| Compound | Space group | Functional | Result |
|---|---|---|---|
| trigonal Ag₂Li₇ | P3̄1m, no. 162 | LDA | unit cell volume 143.0 Å³; number of atoms in the cell 9 |
| Ca3HfZr2N6 | C2/m | r²SCAN | unit cell volume (24 atoms) 316.4 Å³ |
| rhombohedral GaIn₃P₂Sb₂ | R3m, no. 160 | rev-vdW-DF2 | unit cell volume (hexagonal axes) 712.9 Å³; number of atoms in the cell 24 |
| monoclinic NbTaSi₃As | Cm, no. 8 | GGA-PBEsol | unit cell volume (Z = 2) 196.1 Å³; volume per atom 16.35 Å³ |